Simulation summary

formula & symmetry & case & experimental value & theory & remark & result \\
\hline
lithium peroxide (0001) [P6₃/mmc]/molybdenum disulfide (0001) [R3m] heterojunction & - & - & - & r2SCAN+rVV10 with HSE06 band edges & - & hole barrier from LiO into MoS₂ 0.0401 eV; electron barrier from MoS₂ into LiO 2.99 eV \\
cubic zinc telluride & - & Al–H complex (Al_Zn–Hᵢ) & - & HSE06 & - & metastable charge-state transition level (+1/+2) referenced to the VBM 0.91 eV; metastable charge-state transition level (+1/+2) under the CBM 1.33 eV \\
Rb₄Th₂(P₂Se₆)₃ & P1̄ & P vacancy (V_P), lattice site 2i, frac. coords [0.22, 0.09, 0.85] & - & r2SCAN+rVV10 with HSE06 band edges & further charges may be stable & no-phonon line energy for electron trapping by the defect in charge state 0 1.20 eV; Franck–Condon shift for electron capture at charge 0 0.64 eV; mean phonon energy ħω for electron capture at q = 0 18 meV; HR factor S, lower limit (e⁻ capture, charge state 0) 35.9; classical electron capture barrier for charge state 0 0.13 eV; emission maximum assuming radiative electron capture by a center of charge 0 0.57 eV \\
4H-ZnS & P63mc & +1% biaxial strain in the (11-20) plane & unstrained ZnS (zincblende, F-43m): refractive index 2.4 (300 K) & evGW@r2SCAN & - & absorption edge at α = 10 μm⁻¹ 5.104 eV; optical reflectance for 589 nm light 15.12 %; n at 589 nm 2.273; absorption index k at 589 nm 0.000; n at 193 nm 3.147; absorption index k at 193 nm 0.927 \\
Y₃Mg₂C & Cmmm & - & - & r2SCAN & - & magnetic moment at the Mg site 0.04 μB; magnetic moment at the C site -0.06 μB \\
disilver telluride & Pmmn & - & - & r2SCAN & - & C_abs/V of a small sphere in water (400–700 nm) 9.5 μm²/μm³; C_abs/V of a small sphere in water (700–1350 nm) 2.5 μm²/μm³ \\
C10H18Br2N4S2Sn & P-1 & at 1 GPa & - & rVV10 & without LO-TO splitting & highest phonon wavenumber at q = 0 (without LO–TO splitting) 3309 1/cm \\
Ge3F8 & P21/c & F vacancy, site 4e at 0.33 0.19 0.04 & - & r2SCAN+rVV10 with HSE06 band edges & - & zero-phonon energy for hole capture at a centre of charge 0 3.27 eV; structural relaxation energy after a defect of charge 0 captures a hole 2.59 eV; mean phonon energy ħω for hole capture at q = 0 40 meV; Huang–Rhys factor (lower bound) for hole capture in the 0 charge state 65.3; ΔEb (classical, nonradiative hole capture, q = 0) 0.04 eV \\